DFT results

YAl2 (space group Fd-3m) | HSE06 | shear modulus of a randomly oriented polycrystal 67.1 GPa | effective isotropic Young modulus Y 159 GPa | Poisson's ratio (polycrystalline average) 0.186 | elastic stiffness coefficient c11 187 GPa | elastic stiffness coefficient c12 33.1 GPa | elastic stiffness coefficient c13 33.1 GPa [lab value: C11 171 GPa]
cubic cadmium difluoride | vdW-DF3-opt2 | shear modulus of a randomly oriented polycrystal 30.5 GPa | effective isotropic Young modulus Y 83.5 GPa | Poisson's ratio (polycrystalline average) 0.368 | elastic stiffness coefficient c11 178 GPa | elastic stiffness coefficient c12 69.0 GPa | elastic stiffness coefficient c13 69.0 GPa [lab value: shear modulus 32.62 GPa (fluorite, 295 K, Hill average of single-crystal constants, ultrasonic pulse), Poisson's ratio 0.358 (fluorite, 295 K, Hill average of single-crystal constants, ultrasonic pulse), C11 186 GPa (fluorite, single crystal, 300 K, ultrasonic), C12 66.2 GPa (fluorite, single crystal, 295 K)]